First-principles data

When rhombohedral AgAl4 (space group R-3m) (+1% uniaxial strain along [11-20]) is calculated with r2SCAN (remark: doubtful), the density of states within about 0.2 eV of the Fermi energy is 0.292 states/eV per atom.